Simulation summary

Crystal  Space group  Method  Average distance d_avg from Ta to the 11 nearest atoms [Å]
ordered Ta0.5Nb0.5NiSi  Pmn2_1, No. 31  r2SCAN  2.743